Computed values

crystal	space group	functional	remark	total spin moment [μB/formula unit]
L21 Mn2VAl	-	DFT-r2SCAN	doubtful	4.32
Al6 Ga2 Gd1 La1	Amm2	DFT-r2SCAN	another spin order may be lower	7.28
zirconium trichloride (ZrCl3)	C2/m	r2SCAN+D4	-	0.00
Mn1 Rh1 Te1	F-43m	optB88-vdW	-	4.03